Calculated properties

According to DFT (r2SCAN), orthorhombic Y₃BSe₂ (Fddd) has an yttrium 4d density of states at the Fermi energy per eV per yttrium atom of 0.14, a boron 2p density of states at the Fermi energy per eV per boron atom of 0.47 and a selenium 4p density of states at the Fermi energy per eV per selenium atom of 0.019. At the DFT (r2SCAN) level, rhombohedral Sc₄NiAu₂Zn (R3̄m) shows a DOS at the Fermi level of 0.58 per eV per atom. According to DFT (r2SCAN), cubic Zr₉Co₇In₁₄ (Fm3̄m) has a slope of ln(magnetic moment) vs. ln(volume) of 5.55 and a bulk modulus of 106 GPa. At the r2SCAN+rVV10 with dielectric-dependent hybrid r2SCAN band edges level, CuGaTe₂(103) [I4̄2d] on CuInSe₂(103) [I4̄2d], coincidence cell 2 (remark: not checked against measurements) shows a valence-band offset (CuGaTe₂ minus CuInSe₂) of 0.52 eV and a conduction-band offset (CuGaTe₂ minus CuInSe₂) of 0.88 eV. According to DFT (r2SCAN), cubic Ca₆Sn₂NH (Fm3̄m) (T = 600 K) has a cutoff frequency for 50% of the phonon heat transport of 61 cm⁻¹ and a cutoff frequency for 90% of the phonon heat transport of 150 cm⁻¹. According to r2SCAN+rVV10, triclinic C₁₀H₁₄Cl₂MnN₂O₂ (P1̄) has a Mn quadrupolar coupling constant C_Q (absolute value) of 38.5 MHz, a highest Mn NQR frequency of 10.9 MHz, a V_zz(O) of -14.5 ×10²¹ V/m², a η_Q(O) of 0.69, an O quadrupolar coupling constant C_Q (absolute value) of 8.98 MHz and a highest O NQR frequency of 2.50 MHz. According to HSE06+BSE, tetragonal RbClF (I4/mmm) (fixed KClF cell) has an E_b^exc of the direct-exciton ground state of 3.320 eV and a lowest optically allowed excitonic transition energy of 3.969 eV. At the DFT (r2SCAN) level, Zr6FeCd5 (Immm) (at 6 GPa) shows an a-axis lattice constant of 4.781 angstrom, a lattice parameter b of 6.950 angstrom, a lattice parameter c of 14.15 angstrom, a ρ of 8.229 g/cm3, a mean distance to the closest neighbouring atom of 2.811 angstrom and a minimum first-shell coordination distance d_min of Zr of 2.657 angstrom. According to DFT (r2SCAN), MAX-phase Ti₃AuC₂ has a calculated energy band gap of 0.0 eV. According to DFT (r2SCAN), HfNbSi (Pnma) has a hafnium 5d density of states at the Fermi energy per eV per hafnium atom of 0.58, a niobium 4d density of states at the Fermi energy per eV per niobium atom of 0.69 and a silicon 3p density of states at the Fermi energy per eV per silicon atom of 0.16. According to DFT (r2SCAN), the (10-10) surface of Mn3Ni (P63/mmc) (ending in 2 Mn over MnNi) has a sphere-integrated magnetisation of the outermost manganese atoms of 3.80 μ_B and a sphere-integrated magnetisation of the outermost nickel atoms of 0.36 μ_B. At the DFT (LDA) level, C14H24N2NiO15P4 (C2/c) (at 2 GPa) shows a magnetic moment of 0.0 μB per atom. According to DFT (r2SCAN), tetragonal RhCu₆Au (P4/mmm) has a compression modulus of 174 GPa. According to r2SCAN with spin–orbit coupling, monoclinic Y₄Te₃S₄ (C2/m) has a σ/τ at zero doping and T = 900 K of 0.0011 ×10¹⁸ per Ω m s. According to r2SCAN+U, the (001) surface of Ruddlesden-Popper Sr3Fe2O6 (I4/mmm) (ending in O over Sr) has a mean tensile surface stress (τ_11 + τ_22)/2 of 1.3 N/m. At the DFT (r2SCAN) level, tetragonal Ca₂MgAsN (P4/mmm) shows an enthalpy of formation of -1.2 eV atom⁻¹. At the DFT-PBEsol level, monoclinic Zn₃Si₂GeP₆ (C2) shows a compression modulus of 90 GPa. At the r2SCAN+SOC level, orthorhombic ordered CsYMg₀.₅Zn₀.₅Se₃ (Amm2) (remark: doubtful: it includes the strain energy of another functional's geometry) shows an enthalpy of formation of -1.8 eV atom⁻¹. At the DFT (r2SCAN) level, trigonal ScMo₃Fe₈ (P3m1) shows a slope of ln(magnetic moment) vs. ln(volume) of 1.04 and a bulk modulus of 172 GPa. According to r2SCAN+rVV10 with HSE06 band edges, S vacancy in YPSe3S (P-1) (in the growth that favours it most) (remark: further charges may be stable) has a defect formation enthalpy with the Fermi energy at midgap of 1.23 eV. According to PET-OMAD-S (machine-learned potential), tetragonal BeZnSeTe (I4̄m2) has a Hill shear modulus of 32.48 GPa, a modulus of elasticity (Hill average) of 82.60 GPa, a highest zone-center phonon frequency of the computed cell of 527.0 cm⁻¹, an energy difference ΔE with respect to the Pmm2 ordered configuration of 5.664 meV/atom, a Poisson's ratio ν_H in the Hill approximation of 0.272 and a longitudinal sound speed in the polycrystalline material of 4.442 km s⁻¹. At the r2SCAN+rVV10 level, trigonal TlYCdCl₆ (P3̄1c) (remark: has imaginary modes; without LO-TO splitting) shows a top zone-centre optical mode of 292 cm⁻¹. At the DFT (r2SCAN) level, InGa3AsBi3 (Amm2) shows a ρ of 6.851 g/cm3, a mean distance to the closest neighbouring atom of 2.631 angstrom, an a-axis lattice constant of 4.449 angstrom, a lattice parameter b of 8.883 angstrom, a lattice parameter c of 12.58 angstrom and an average Bi-site bond length (4 nearest neighbors) of 2.765 angstrom. According to r2SCAN+rVV10 with HSE06 band edges, Mg on In's site in AgIn3P2Se2 (P-4m2) (site 2f at 0.5 0.5 0.26, in the growth that favours it most) has a defect formation enthalpy with the Fermi energy at midgap of 1.14 eV. At the DFT (r2SCAN) level, Ru3Al2Sn (P4/mmm) shows a density of states at the Fermi level with spin-orbit coupling of 0.70 per eV per atom. According to a dielectric-dependent hybrid with spin–orbit coupling, the junction between Ag₀.₅K₀.₅SbO₃ and La₀.₅Bi₀.₅Ga₀.₇₅Sc₀.₂₅O₃, coherently strained to (001)-oriented SrTiO₃ (remark: this method failed a lab check: barrier for electrons) has a conduction-band offset (La0.5Bi0.5Ga0.75Sc0.25O3 minus Ag0.5K0.5SbO3) of 3.07 eV. At the DFT-PBEsol level, orthorhombic Y₂Sc₂AlN₅ (Immm) shows a lowest zone-center optical phonon frequency (negative if imaginary) of -260.2 cm⁻¹. According to MACE-MPA-0 (machine-learned potential), tetragonal ZrS (P4/nmm) (uniaxial [100] strain of -1%) has a strain energy E_s of 0.768 meV/atom and a tension-positive uniaxial stress of -1.342 GPa. According to r2SCAN with spin–orbit coupling, holes in PbAs2O6 (P-31m) has a thermopower at 300 K for a doping level of 1e+18 cm⁻³ of 503 μV/K, a thermopower at 300 K for a doping level of 1e+19 cm⁻³ of 307 μV/K, a thermopower at 300 K for a doping level of 1e+20 cm⁻³ of 132 μV/K and a thermopower at 300 K for a doping level of 1e+21 cm⁻³ of 43 μV/K. At the r2SCAN+rVV10 with HSE06 band edges level, phosphorus at the selenium position in tetragonal BiAl₂Se₄ (P4/nnc) (remark: further charges may be stable) shows a (1-/0) level relative to the valence band maximum of 0.88 eV and a (1-/0) level's depth below the conduction band minimum of 2.14 eV. At the r2SCAN+U level, monoclinic Y₂MnF₈ (C2/m) shows a square root of the per-axis mean-square displacement (MSD) of Y at 298 K of 0.074 angstrom, a square root of the per-axis mean-square displacement (MSD) of Mn at 298 K of 0.106 angstrom and a square root of the per-axis mean-square displacement (MSD) of F at 298 K of 0.098 angstrom. At the DFT (r2SCAN) level, orthorhombic Sc₄CoPt₃ (Pmmm) shows a mean atomic volume of 17 Å³/atom.